Simulation summary

When SrLa2Zn9 in R-3m is calculated with r2SCAN meta-GGA, the real part of the dielectric function at 633 nm is -8.1 and the dielectric loss factor ε″ at 633 nm wavelength is 20. We ran r2SCAN meta-GGA on orthorhombic Ag1 Cl4 Li1 Na2 in Imma, orthorhombic and found that its computed smallest direct gap is 3.66 eV. When rhombohedral Ca3 Pd2 in R-3, rhombohedral is calculated with r2SCAN meta-GGA, the reflectance at 450 nm is 45 %, the reflectance at 550 nm is 52 %, the reflectance at 633 nm is 62 % and the reflectance at 650 nm is 63 %. When Ba2N2H in C2/c (+2% biaxial strain in the (001) plane, other dimensions held) is calculated with r2SCAN meta-GGA (remark: without LO-TO splitting), the highest-frequency Γ mode without LO–TO splitting is 1299 cm-1. We ran r2SCAN + spin-orbit coupling on tetragonal Ag1 Cd1 Cu1 Se4 Si1 in I-4, tetragonal (remark: The undoped crystal's own electrons and holes change the coefficient by 10 μV/K or more up to 10¹⁸ per cm³ at 600 K and up to 10¹⁹ at 900 K, and the second set's often at heavier doping and lower temperature too. Those values, of which some even have their sign reversed, hang on the gap, and on giving electrons and holes the same relaxation time. r2SCAN usually makes a gap too narrow. HSE06 gives these bands a gap of 1.32 eV) and found that its intrinsic Seebeck coefficient at 600 K with DOS scattering is -503 uV/K and its intrinsic Seebeck coefficient at 900 K with DOS scattering is -313 uV/K. We ran HSE06 hybrid DFT on tetragonal Mo1 Ni2 Ru2 in I4mm, tetragonal (+3% [001]/[110] shear strain) and found that its DOS near EF (about ±0.2 eV) is 0.802 states/eV per atom, its E(ε) − E(0) is 6.454 meV/atom and its τ_shear is 5.454 GPa. When monoclinic Ag2 Cu1 O6 Pt2 in C2/m, monoclinic is calculated with HSE06 hybrid DFT, the size of the largest magnetic moment inside any copper atomic sphere is 0.76 Bohr magnetons. We ran HSE06 hybrid DFT on trigonal S1 Te5 Zn6 in P3m1, trigonal and found that its computed minimum direct band gap is 1.442 eV. When monoclinic (NH4)2HPO3·H2O in P21/c, monoclinic is calculated with r2SCAN+rVV10, the hull distance is 16 meV/atom, the atomization energy per atom is 3.75 eV/atom and the density ρ is 1.43 g/cm^3. When orthorhombic Bi2 Ca1 O6 Si1 in Cmc21, orthorhombic is calculated with r2SCAN+rVV10, the magnetic moment is 0.00 μB per atom. When orthorhombic Mo1 Pd2 Pt3 in Cmmm, orthorhombic is calculated with r2SCAN meta-GGA, the elastic tensor component C11 is 333 GPa, the elastic tensor component C12 is 213 GPa, the elastic tensor component C13 is 195 GPa, the elastic tensor component C22 is 341 GPa, the elastic tensor component C23 is 205 GPa and the elastic tensor component C33 is 347 GPa. We ran r2SCAN+rVV10 with HSE06 band edges on monolayer GeSe on MoSi2(110) (remark: this method failed a lab check: a barrier's change between two contacts, against spectra) and found that its ΦBn is 0.768 eV and its ΦBp is 1.102 eV. We ran r2SCAN meta-GGA on Ta3Ir4Ga in C2/m and found that its magnetic moment is 0.00 μB per atom. We ran r2SCAN+rVV10 on hexagonal As2 Cu1 Na3 Rb2 in P63/mmc, hexagonal and found that its modulus of the copper nuclear quadrupole coupling e²Qq/h is 46.4 MHz, its max. NQR freq. (Cu) is 23.2 MHz, its electric field gradient (EFG) Vzz at arsenic nuclei is -1.51 ×10²¹ V/m², its (Vxx − Vyy)/Vzz at the As site is 0.00, its modulus of the arsenic nuclear quadrupole coupling e²Qq/h is 11.4 MHz and its max. NQR freq. (As) is 5.68 MHz. When monoclinic Fe2 Mn2 Ni1 Pd1 Pt2 in C2/m, monoclinic is calculated with N12, the DOS near EF (about ±0.2 eV) is 1.150 states/eV per atom, the spin polarisation in the vicinity of the Fermi level is -61.36 % and the maximum local spin moment is 3.490 Bohr magnetons. When tetragonal Nb2 Ti1 Zn1 in P4mm, tetragonal is calculated with r2SCAN meta-GGA (remark: metallic, and in good metals electrons carry most of the heat), the Pugh's ratio B/G is 2.77, the P-wave velocity VP is 5.16 km/s, the shear wave velocity is 2.55 km/s, the average elastic wave velocity vm is 2.86 km/s, the Debye characteristic temperature is 333 K and the minimum lattice contribution to the thermal conductivity is 0.87 W/(m·K). We ran HSE06 hybrid DFT on Zn2SnGeN4 in Pmn21 (+2.25% biaxial strain in the (010) plane, other dimensions held) and found that its nearest-neighbor distance averaged over all atoms is 1.953 Å, its minimum distance from Zn to its nearest neighbors is 2.063 Å and its maximum first-shell bond length around zinc is 2.112 Å. When PbBi7O8Cl8 in Pmm2 is calculated with HSE06+D3, the computed band-gap energy is 1.48 eV. We ran r2SCAN + spin-orbit coupling on TlTaOI4 in C2 and found that its magnitude of the valence-band spin splitting is 0.00 meV, its valence-band spin-splitting coefficient α is 0.13 eV Å and its CB spin splitting is 0.00 meV. When orthorhombic Ag2 Ge1 S1 Se2 in Cmc21, orthorhombic is calculated with r2SCAN+rVV10 shifted to the HSE06 gap, the computed excess of the optical onset over the energy gap is 0.31 eV, the absorption threshold for vertical transitions at α = 10 μm⁻¹ is 2.08 eV, the α_dir(589 nm) is 11 per μm and the photovoltaic efficiency limit of a 0.5 μm film from direct optical transitions is 23.5 %. When orthorhombic F5 Te1 Tl1 in Pnma, orthorhombic is calculated with r2SCAN+rVV10, the Tl-projected mean phonon frequency is 48 cm-1, the Te-projected mean phonon frequency is 186 cm-1 and the F-projected mean phonon frequency is 270 cm-1. When tetragonal Ba1 Cu1 Pd1 Sb2 in P4/nmm, tetragonal is calculated with r2SCAN meta-GGA, the density of states at the Fermi level with spin-orbit coupling is 0.37 per eV per atom. We ran HSE06, corrected for spin-orbit coupling on triclinic F4 O1 W1 in P-1, triclinic (remark: it relaxed far from the starting structure) and found that its computed band-gap energy is 6.53 eV. When electrons in GaTaO4 in Cmmm is calculated with r2SCAN + spin-orbit coupling, the absolute Seebeck coefficient S(T = 300 K) at doping level N = 1e+18 cm⁻³ is -459 uV/K, the absolute Seebeck coefficient S(T = 300 K) at doping level N = 1e+19 cm⁻³ is -265 uV/K, the absolute Seebeck coefficient S(T = 300 K) at doping level N = 1e+20 cm⁻³ is -104 uV/K and the absolute Seebeck coefficient S(T = 300 K) at doping level N = 1e+21 cm⁻³ is -36 uV/K.